{"compound": "In0.6875Ga0.3125As/InAs on InAs(001)", "method": "HSE06 + SOC", "conduction band offset of InAs with respect to In0.6875Ga0.3125As [eV]": -0.009, "valence band offset of In0.6875Ga0.3125As with respect to InAs [eV]": 0.104, "calculated band gap of In0.6875Ga0.3125As [eV]": 0.205, "calculated band gap of InAs [eV]": 0.300}
{"compound": "triclinic Ti4CoNi3", "space_group": "P-1", "system": "P-1-type order, 38% pairs of dissimilar atoms", "method": "PBEsol", "volume [Å³/atom]": 13}
{"compound": "amorphous hafnium aluminum niobium oxide (Al/(Hf+Al+Nb) = 0.19, Nb/(Hf+Al+Nb) = 0.05)", "method": "r2SCAN+rVV10", "remark": "a learned potential made the glass", "harmonic specific heat at 500 K [J/(g K)]": 0.365, "harmonic specific heat at 600 K [J/(g K)]": 0.378}
{"compound": "orthorhombic K24Ir8O33", "space_group": "Fmm2", "method": "r2SCAN", "D_calc [g/cm3]": 4.36, "formation energy ΔE_cp relative to the most competing phases [meV atom⁻¹]": 6, "E_coh [eV per atom]": 4.01}
{"compound": "Au3Ag7Zn", "space_group": "P3", "system": "neutral Zn-on-Ag antisite (next to 9 Ag and 3 Au), 33-atom cell", "method": "HSEsol", "remark": "doubtful", "density of electronic states g(E) within roughly 0.4 eV on either side of the Fermi level [states/eV per atom]": 0.217}
{"compound": "triclinic Co2Mn3Sn(PO4)6", "space_group": "P1", "method": "r2SCAN+U", "electron effective mass at 17° from the normal to the bc plane [m0]": 4.3, "electron effective mass m_e* at 16° to [01−1] [m0]": 6.0, "electron effective mass m_e* at 8° to [011] [m0]": 13}
{"compound": "orthorhombic BaZnS2 (101)", "space_group": "Pnma", "system": "top layer Zn, then Ba, from the bulk band edges", "method": "HSE06", "E_vac − E_CBM [eV]": 2.5}
{"compound": "orthorhombic Hf2Co3Pt3", "space_group": "Pmmm", "method": "r2SCAN", "volume [Å³/atom]": 14}
{"compound": "dittmarite-type KNiPO4·H2O", "method": "r2SCAN+U", "Curie–Weiss θ [K]": -14}
{"compound": "monoclinic PdV2O6", "space_group": "C2/c", "system": "conduction-band electrons", "method": "HSE06 + SOC", "Seebeck coefficient α for a doping density of 1e+18/cm³ at 300 K [μV K⁻¹]": -579, "Seebeck coefficient α for a doping density of 1e+19/cm³ at 300 K [μV K⁻¹]": -382, "Seebeck coefficient α for a doping density of 1e+20/cm³ at 300 K [μV K⁻¹]": -197, "Seebeck coefficient α for a doping density of 1e+21/cm³ at 300 K [μV K⁻¹]": -74}
{"compound": "tetragonal PbTe2", "space_group": "I4/mcm", "system": "[110]–[001] shear strain: +4.5%", "method": "LDA", "remark": "without LO-TO splitting", "maximum zone-center phonon frequency (no LO-TO splitting) [cm-1]": 165}
{"compound": "rhombohedral Al2S3", "space_group": "R-3", "system": "Ge_Al defect (site 2 of 3), 1 out of 16", "method": "MVS", "calculated widest gap in the density of states around E_F [eV]": 1.366, "calculated occupied-unoccupied gap [eV]": 0.257, "experimental value": "undoped Al2S3 (P61): band gap = 4.1 eV"}
{"compound": "monoclinic NaBr·2H2O", "space_group": "P21/c", "system": "Gd_Na defect", "method": "r2SCAN+rVV10 with HSE06 band edges", "remark": "further charges may be stable; 4f levels left out", "(0/+) charge transition level above the VBM [eV]": 5.14, "(0/+) charge transition level below the CBM [eV]": 0.60}
{"compound": "U2IrC2", "space_group": "I4/mmm", "system": "neutral Ir-on-U antisite, 25-atom cell", "method": "r2SCAN", "density of electronic states g(E) within roughly 0.4 eV on either side of the Fermi level [states/eV per atom]": 0.922, "spin polarisation of the electronic states near the Fermi level [%]": 60.51, "total spin moment m_s of the cell [μB]": 10.78, "largest single-site spin moment (m_max) [μB]": 1.162}
{"compound": "hexagonal AgZn3", "space_group": "P63/mmc", "method": "r2SCAN", "electric field gradient V_zz at Ag [×10²¹ V/m²]": -0.50, "Ag-site field-gradient asymmetry parameter": 0.00, "electric field gradient V_zz at Zn [×10²¹ V/m²]": -0.56, "Zn-site field-gradient asymmetry parameter": 0.89, "Zn quadrupolar coupling magnitude [MHz]": 1.64, "highest NQR transition frequency for Zn [MHz]": 0.442}
{"compound": "cubic CoSi(100) grown on tetragonal TiAl3(001)", "method": "r2SCAN+rVV10", "W_sep [J m⁻²]": 3.63, "minimum interfacial distance [Å]": 2.17, "contact potential difference Φ(CoSi) − Φ(TiAl3) [eV]": 0.25}
{"compound": "cubic LiTiIrSn", "space_group": "F-43m", "method": "PBEsol", "volume [Å³/atom]": 15}
{"compound": "monoclinic Y2Fe2Si2B", "space_group": "C2/m", "method": "r2SCAN", "shear modulus [GPa]": 75.6, "modulus of elasticity [GPa]": 181, "Poisson's ratio σ": 0.20, "D_calc [g/cm3]": 5.28, "bulk modulus [GPa]": 99.9, "A_U": 0.58}
{"compound": "triclinic PbSbO(PO4)", "space_group": "P-1", "method": "r2SCAN shifted to the HSE06 gap", "absorption threshold for vertical transitions at α = 1 μm⁻¹ [eV]": 4.54, "calculated E_onset − E_g [eV]": 0.57, "absorption threshold for vertical transitions at α = 10 μm⁻¹ [eV]": 4.80, "direct absorption coefficient at 589 nm [per μm]": 0.00, "photovoltaic efficiency limit of a 0.5 μm film from direct optical transitions [%]": 0.0}
{"compound": "hexagonal Sn2TaNbSe4", "space_group": "P-6m2", "method": "r2SCAN", "ρλ along the worst axis [×10⁻¹⁶ Ω m²]": 102}
{"compound": "orthorhombic Sc4NSe3", "space_group": "Cmmm", "method": "r2SCAN", "volume [Å³/atom]": 18}
{"compound": "orthorhombic La4As2O3S6", "space_group": "Iba2", "method": "r2SCAN", "elastic stiffness C44 [GPa]": 30.8, "elastic stiffness C55 [GPa]": 20.5, "elastic stiffness C66 [GPa]": 28.2}
{"compound": "rhombohedral Ti2MoCo6Ni3", "space_group": "R3m", "method": "EAM (force field)", "c44 [GPa]": 37.05, "Voigt-Reuss-Hill Poisson ratio ν_VRH": 0.382, "longitudinal wave velocity of the polycrystalline aggregate [km s⁻¹]": 4.911, "shear sound speed (polycrystalline) [km s⁻¹]": 2.144, "elastic Debye temperature θ_D [K]": 311.6}
{"compound": "tetragonal BeZnS2", "space_group": "P-4m2", "system": "+3% biaxial (001) strain at constant perpendicular cell length", "method": "PBE0", "calculated E_g [eV]": 4.9}